When HgBe5S3Se3 [P3m1, trigonal] is calculated with PET-OMat-S+D3(BJ) (machine-learned potential), the bulk modulus B is 79 GPa.